Calculated properties

GaSe2 in C2/m was studied in r²SCAN+rVV10, where its bulk modulus equals 38 GPa.
Within r2SCAN meta-GGA, Ca2CuGe6 in Amm2 is found to have a bare conduction-electron plasma energy Ep of 5.09 eV, a minimum unscreened plasma energy over polarizations of 1.58 eV, a lowest plasmon excitation energy of 15.00 eV, a localised surface plasmon Q factor (−ε1/ε2) for 633 nm light of 0.24 and a solar absorptance αs (opaque) of 35 %.
GdLa2O4Cl in P4/mmm was studied in PBEsol+SOC, where its largest atomic spin magnetic moment equals 6.733 Bohr magnetons and its maximum absolute m_orb over all atomic sites equals 0.017 Bohr magnetons.
Within r²SCAN+U, Rb4VF6 in R-3c is found to have an energy above the convex hull of 14 meV atom⁻¹ and a density of 3.99 g cm⁻³.
PrHoSe3 in Cmcm was studied in r²SCAN+rVV10, where its average QTAIM charge of Pr equals 1.89 e, its average QTAIM charge of Ho equals 1.88 e and its average QTAIM charge of Se equals -1.26 e.
AgBiSiSe4 in P1 was studied in PET-OMAD-S (machine-learned potential), where its heat of formation equals -0.26 eV per atom.
A Lu-site vacancy in TlLuTe2 in R-3m was studied in r²SCAN+rVV10 with HSE06 band edges, where its (0/1−) charge transition level above the VBM equals 0.01 eV, its (0/1−) charge transition level below the CBM equals 0.95 eV, its (1−/2−) charge transition level above the VBM equals 0.03 eV, its (1−/2−) charge transition level below the CBM equals 0.93 eV, its (2−/3−) charge transition level above the VBM equals 0.06 eV and its (2−/3−) charge transition level below the CBM equals 0.90 eV.
Cs2NaSmCl6 in Fm-3m (at 8 GPa) was studied in DFT (PBEsol), where its a-axis length equals 9.997 Å, its density equals 4.334 g cm⁻³, its ⟨dNN⟩ equals 2.677 Å, its shortest Cl–X distance (X in the first shell) equals 2.451 Å, its first-shell Cl bond distance (max.) equals 2.547 Å and its (V − V0)/V0 equals -19.51 %. Experimentally, Cs2NaSmCl6 (cubic elpasolite, Fm-3m) at ambient pressure has a = 10.834 Å (300 K).
Within r2SCAN meta-GGA, Sc2FeCoGa4 in Pm is found to have a magnetization M of 0.00 μ_B/atom.
Within HSE06 with spin–orbit coupling, conduction electrons in CsMo3S3 in P63/m is found to have a 300 K Seebeck coefficient when doped to 1e+18 carriers per cubic centimeter of -1 uV/K and a 300 K Seebeck coefficient when doped to 1e+19 carriers per cubic centimeter of -3 uV/K.
KSrNpBr6 in P-31c was studied in r²SCAN+U, where its magnetization M equals 0.44 μ_B/atom.
The (10-11) face of HfMn2 in P63/mmc (terminated by a half-occupied layer of Hf over HfMn) was studied in r2SCAN meta-GGA, where its work function equals 3.92 eV.